{"formula": "chalcopyrite silver aluminium selenide", "case": "Al-site Ta (TaAl), 1/8 substitution", "expt.": "undoped AgAlSe2 (chalcopyrite, I-42d): band gap 2.55 eV", "xc": "DFT (r2SCAN)", "computed largest spacing between adjacent energy levels near the Fermi level [eV]": 1.157, "computed E_gap (HOMO-LUMO) [eV]": 0.124}